Task: estimate the r2SCAN+rVV10 result for Bi₂GeTe₄ (R3̄m, no. 166).
Answer: avg. on-site spring constant k of Bi 73 N/m, avg. on-site spring constant k of Ge 36 N/m and avg. on-site spring constant k of Te 68 N/m

Q: What does r2SCAN+rVV10 give for InGaAs2 (I-42d)?
A: The avg. on-site spring constant k of In is 137 N/m, the avg. on-site spring constant k of Ga is 146 N/m and the avg. on-site spring constant k of As is 167 N/m.

Task: estimate the r2SCAN+rVV10 result for Pb₂AgBr₅ (C2/c, no. 15).
Answer: avg. on-site spring constant k of Ag 35 N/m, avg. on-site spring constant k of Pb 43 N/m and avg. on-site spring constant k of Br 45 N/m

Task: estimate the DFT (r2SCAN) result for silver ditungstate (Ag₂W₂O₇) (P1̄, no. 2).
Answer: avg. on-site spring constant k of Ag 71 N/m, avg. on-site spring constant k of W 781 N/m and avg. on-site spring constant k of O 261 N/m

Task: estimate the DFT (r2SCAN) result for FeLa₄OS₆ (Cm, no. 8).
Answer: avg. on-site spring constant k of La 122 N/m, avg. on-site spring constant k of Fe 165 N/m, avg. on-site spring constant k of O 114 N/m and avg. on-site spring constant k of S 96 N/m

Task: estimate the DFT (r2SCAN) result for RuSmAsO (P4/nmm, no. 129).
Answer: avg. on-site spring constant k of Sm 177 N/m, avg. on-site spring constant k of Ru 236 N/m, avg. on-site spring constant k of As 207 N/m and avg. on-site spring constant k of O 162 N/m

Q: What does DFT (r2SCAN) give for GaSc₃N (Pm3̄m, no. 221)?
A: The avg. on-site spring constant k of Sc is 156 N/m, the avg. on-site spring constant k of Ga is 81 N/m and the avg. on-site spring constant k of N is 205 N/m.

Task: estimate the r2SCAN+rVV10 result for Au₃RbS₂ (P3̄m1, no. 164).
Answer: avg. on-site spring constant k of Rb 16 N/m, avg. on-site spring constant k of Au 120 N/m and avg. on-site spring constant k of S 156 N/m

Task: estimate the r2SCAN+rVV10 result for SbAsTe₃ (Pnma, no. 62).
Answer: avg. on-site spring constant k of Sb 83 N/m, avg. on-site spring constant k of As 74 N/m and avg. on-site spring constant k of Te 76 N/m

Task: estimate the DFT (r2SCAN) result for aluminum antimonate (AlSbO₄) (I4₁md, no. 109).
Answer: avg. on-site spring constant k of Al 286 N/m, avg. on-site spring constant k of Sb 629 N/m and avg. on-site spring constant k of O 283 N/m

Task: estimate the DFT (r2SCAN) result for OsSc₄Cl₄ (C2/c, no. 15).
Answer: avg. on-site spring constant k of Sc 129 N/m, avg. on-site spring constant k of Os 257 N/m and avg. on-site spring constant k of Cl 65 N/m

Task: estimate the r2SCAN+rVV10 result for CsTmCdTe3 (Cmcm).
Answer: avg. on-site spring constant k of Cs 24 N/m, avg. on-site spring constant k of Tm 85 N/m, avg. on-site spring constant k of Cd 86 N/m and avg. on-site spring constant k of Te 84 N/m

Q: What does r2SCAN+rVV10 give for Ca3PCl3 (Pm-3m)?
A: The avg. on-site spring constant k of Ca is 86 N/m, the avg. on-site spring constant k of P is 124 N/m and the avg. on-site spring constant k of Cl is 50 N/m.

Task: estimate the DFT (r2SCAN) result for BiMgO(AsO4) (P-1).
Answer: avg. on-site spring constant k of Bi 235 N/m, avg. on-site spring constant k of Mg 152 N/m, avg. on-site spring constant k of As 783 N/m and avg. on-site spring constant k of O 245 N/m

Q: What does r2SCAN+rVV10 give for AlGaSb₂ (R3m, no. 160)?
A: The avg. on-site spring constant k of Ga is 126 N/m, the avg. on-site spring constant k of Al is 137 N/m and the avg. on-site spring constant k of Sb is 151 N/m.

Q: What does DFT (r2SCAN) give for MnZnSr₂O₂S₂ (P3m1, no. 156)?
A: The avg. on-site spring constant k of Sr is 119 N/m, the avg. on-site spring constant k of Zn is 125 N/m, the avg. on-site spring constant k of Mn is 140 N/m, the avg. on-site spring constant k of O is 156 N/m and the avg. on-site spring constant k of S is 104 N/m.

Task: estimate the DFT (r2SCAN) result for α-Pd₃Mg.
Answer: avg. on-site spring constant k of Mg 83 N/m and avg. on-site spring constant k of Pd 120 N/m

Task: estimate the DFT (r2SCAN) result for AuNi₃YB (P6/mmm, no. 191).
Answer: avg. on-site spring constant k of Y 107 N/m, avg. on-site spring constant k of Ni 155 N/m, avg. on-site spring constant k of Au 149 N/m and avg. on-site spring constant k of B 192 N/m

Q: What does r2SCAN+rVV10 give for La₂SrSe₄ (I4̄2d, no. 122)?
A: The avg. on-site spring constant k of Sr is 78 N/m, the avg. on-site spring constant k of La is 102 N/m and the avg. on-site spring constant k of Se is 85 N/m.

Q: What does DFT (r2SCAN) give for GaAgSeS (I2₁2₁2₁, no. 24)?
A: The avg. on-site spring constant k of Ag is 45 N/m, the avg. on-site spring constant k of Ga is 162 N/m, the avg. on-site spring constant k of Se is 137 N/m and the avg. on-site spring constant k of S is 140 N/m.

Task: estimate the DFT (r2SCAN) result for MgP₂ (Cmce, no. 64).
Answer: avg. on-site spring constant k of Mg 70 N/m and avg. on-site spring constant k of P 173 N/m

Task: estimate the DFT (r2SCAN) result for Ba₂BiCmO₆ (P2₁/c, no. 14).
Answer: avg. on-site spring constant k of Ba 82 N/m, avg. on-site spring constant k of Bi 444 N/m, mean on-site force constant Φ (Cm) 233 N/m and avg. on-site spring constant k of O 124 N/m

Task: estimate the DFT (r2SCAN) result for ε-bismuth oxide (Pccn, no. 56).
Answer: avg. on-site spring constant k of Bi 244 N/m and avg. on-site spring constant k of O 161 N/m

Q: What does DFT (r2SCAN) give for Zn₂Na₂Si₂O₇ (Ama2, no. 40)?
A: The avg. on-site spring constant k of Na is 51 N/m, the avg. on-site spring constant k of Zn is 193 N/m, the avg. on-site spring constant k of Si is 742 N/m and the avg. on-site spring constant k of O is 305 N/m.

Q: What does r2SCAN+rVV10 give for Ac₂SiI₂ (R3̄m, no. 166)?
A: The avg. on-site spring constant k of Ac is 92 N/m, the avg. on-site spring constant k of Si is 83 N/m and the avg. on-site spring constant k of I is 41 N/m.

Q: What does DFT (r2SCAN) give for ZnMg₂CaF₈ (Cmmm, no. 65)?
A: The avg. on-site spring constant k of Ca is 193 N/m, the avg. on-site spring constant k of Mg is 177 N/m, the avg. on-site spring constant k of Zn is 172 N/m and the avg. on-site spring constant k of F is 111 N/m.

Q: What does DFT (r2SCAN) give for orthorhombic neodymium(III) sulfide?
A: The avg. on-site spring constant k of Nd is 125 N/m and the avg. on-site spring constant k of S is 101 N/m.

Q: What does DFT (r2SCAN) give for Mo₃W (Fm3̄m, no. 225)?
A: The avg. on-site spring constant k of W is 251 N/m and the avg. on-site spring constant k of Mo is 244 N/m.

Task: estimate the r2SCAN+U result for VSc₃O₆ (R3̄, no. 148).
Answer: avg. on-site spring constant k of Sc 254 N/m, avg. on-site spring constant k of V 327 N/m and avg. on-site spring constant k of O 192 N/m

Q: What does r2SCAN+U give for titanium(IV) sulfite (Ti(SO₃)₂) (P2₁/c, no. 14)?
A: The avg. on-site spring constant k of Ti is 343 N/m, the avg. on-site spring constant k of S is 644 N/m and the avg. on-site spring constant k of O is 277 N/m.

Task: estimate the r2SCAN+U result for Ga2AlVO6 (C2/c).
Answer: avg. on-site spring constant k of Ga 366 N/m, avg. on-site spring constant k of Al 288 N/m, avg. on-site spring constant k of V 347 N/m and avg. on-site spring constant k of O 270 N/m

Task: estimate the DFT (r2SCAN) result for potassium lutetium sulfide (KLuS₂) (R3̄m, no. 166).
Answer: avg. on-site spring constant k of K 41 N/m, avg. on-site spring constant k of Lu 136 N/m and avg. on-site spring constant k of S 104 N/m